First-principles data

Ge2SbAsTe5 (space group P3m1)
functional: rev-vdW-DF2
unit cell volume: 259.6 Å³
number of formula units Z: 1

Sn₇Ga (space group P4̄3m)
functional: r²SCAN
conventional cell volume: 268.7 Å³
number of formula units Z: 1

Bi2SbAs (space group Pm)
functional: PET-OMAD-S (machine-learned potential)
cell volume V: 120.6 Å³
number of formula units Z: 1
volume per atom: 30.15 Å³

Bi₂Fe₂CuAu (space group P4̄m2)
functional: SevenNet-l3i5 (machine-learned potential)
cell volume (Z = 1): 106.0 Å³